[r2SCAN meta-GGA] Ba5H(BO3)3 (C2221): avg. Bader charge (Ba) = 1.60 e, avg. Bader charge (H) = -0.74 e, avg. Bader charge (B) = 2.38 e, avg. Bader charge (O) = -1.60 e
[r²SCAN+rVV10] Cd₅TeS₄ (P3m1): avg. Bader charge (Cd) = 0.87 e, avg. Bader charge (Te) = -0.61 e, avg. Bader charge (S) = -0.94 e
[r²SCAN+U] Be₂CoCl₆ (C2/c): avg. Bader charge (Be) = 1.73 e, avg. Bader charge (Co) = 1.26 e, avg. Bader charge (Cl) = -0.78 e
[r2SCAN meta-GGA] Ac₂CuSbS₅ (Cmc2₁): avg. Bader charge (Cu) = 0.48 e, avg. Bader charge (Ac) = 2.07 e, avg. Bader charge (Sb) = 1.25 e, avg. Bader charge (S) = -1.17 e
[r2SCAN meta-GGA] ScZr₂Au (P4mm): avg. Bader charge (Sc) = 1.31 e, avg. Bader charge (Zr) = 0.16 e, avg. Bader charge (Au) = -1.64 e
[r²SCAN+U] MgTi₃O₆ (R3̄): avg. Bader charge (Mg) = 1.76 e, avg. Bader charge (Ti) = 2.15 e, avg. Bader charge (O) = -1.37 e
[r2SCAN meta-GGA] U₃NpOs₂ (Cm): avg. Bader charge (U) = 0.61 e, avg. Bader charge (Np) = 0.43 e, avg. Bader charge (Os) = -1.13 e
[r2SCAN meta-GGA] YCoAg (Cmcm): avg. Bader charge (Y) = 1.64 e, avg. Bader charge (Co) = -0.97 e, avg. Bader charge (Ag) = -0.67 e